Simulation summary

Pr(HSeO3)(SeO3) [Pca21] / r²SCAN+rVV10 / formation energy per atom -1.72 eV/atom [measured: Pr2(SeO3)3(H2SeO3) (phase not stated): formation enthalpy -3382.6 kJ/mol (single crystal, 298.15 K)]
Ba2Y2S5 [Pbam] / r2SCAN meta-GGA / formation energy per atom -2.41 eV/atom